Simulation summary

Calculations on Ca₃Y₄Te₅Br₈ (C2/m) with r2SCAN+rVV10 yield a mass density of 4.28 g/cc, a signed distance to the hull of all other phases (positive above) of 44 meV per atom and an E_coh of 4.40 eV/atom.